Calculated properties

With r²SCAN+rVV10, we obtain for rock-salt PbSe (Fm-3m) a unit cell volume (8 atoms) of 232.4 Å³ and a volume per atom of 29.05 Å³. Calculations on AgCo3CrSe5 (R3m) with r2SCAN yield a unit cell volume (hexagonal axes) of 638.7 Å³ and a number of formula units Z of 3. With PET-OMat-S (machine-learned potential), we obtain for VAsSiO (Pmma) a volume of the conventional unit cell of 120.1 Å³ and a number of formula units Z of 2. With r2SCAN, we obtain for LiPuCo2P2 (P-3m1) a cell volume of 81.12 Å³ and a number of formula units Z of 1. With r2SCAN, we obtain for BaYCuSi3 (Fmmm) a conventional cell volume (Z = 8) of 1049 Å³. With PET-OMat-S (machine-learned potential), we obtain for β-MoB (Cmcm) a volume of the unit cell (8 atoms) of 83.06 Å³. With PET-MAD-S 1.6 (machine-learned potential), we obtain for Zr2CN (Pm) a unit cell volume of 200.7 Å³ and a number of atoms in the cell of 16. With HSE06, we obtain for Zr2TaNbO8F2 (P2) a conventional cell volume of 185.2 Å³ and a number of formula units Z of 1.